## rhombohedral SrRaSTe (space group R3m, rhombohedral)
optPBE-vdW results
remark: without LO-TO splitting
highest phonon wavenumber at q = 0 (without LO–TO splitting): 175 cm-1

## trigonal ZnPbTe₂ (space group P3m1, trigonal)
r²SCAN+rVV10 results
remark: without LO-TO splitting
highest phonon wavenumber at q = 0 (without LO–TO splitting): 214 cm-1

## Mo2N (space group R-3m), at 8 GPa
MACE-MPA-0 (machine-learned potential) results
remark: without LO-TO splitting
highest phonon wavenumber at q = 0 (without LO–TO splitting): 524 cm-1

## Te2Se (space group P63mc)
r²SCAN+rVV10 results
remark: without LO-TO splitting
highest phonon wavenumber at q = 0 (without LO–TO splitting): 203 cm-1

## orthorhombic Ru₂ZnMo₃V₆ (space group Immm, orthorhombic)
MACE-MPA-0 (machine-learned potential) results
remark: without LO-TO splitting
highest phonon wavenumber at q = 0 (without LO–TO splitting): 270 cm-1

## cubic AgNi₄Sc (space group F4̄3m, cubic)
PET-OMat-S (machine-learned potential) results
remark: without LO-TO splitting
highest phonon wavenumber at q = 0 (without LO–TO splitting): 347 cm-1

## rhombohedral InScSe₂ (space group R3̄m, rhombohedral)
r²SCAN+rVV10 results
remark: without LO-TO splitting
highest phonon wavenumber at q = 0 (without LO–TO splitting): 275 cm-1

## TaVO5 (space group P4/n)
r2SCAN results
remark: without LO-TO splitting
highest phonon wavenumber at q = 0 (without LO–TO splitting): 992 cm-1

## InSbS4 (space group Imma)
r2SCAN results
remark: without LO-TO splitting
highest phonon wavenumber at q = 0 (without LO–TO splitting): 329 cm-1

## orthorhombic InGa₂NSb₂ (space group Imm2, orthorhombic)
PBEsol results
remark: without LO-TO splitting
highest phonon wavenumber at q = 0 (without LO–TO splitting): 578 cm-1

## rhombohedral YCaSeS (space group R3m, rhombohedral), +3.6% shear strain between [0001] and [1-100]
PBEsol results
remark: without LO-TO splitting
highest phonon wavenumber at q = 0 (without LO–TO splitting): 301 cm-1

## monoclinic PdZrSi₃ (space group P2/m, monoclinic)
PBEsol results
remark: without LO-TO splitting
highest phonon wavenumber at q = 0 (without LO–TO splitting): 478 cm-1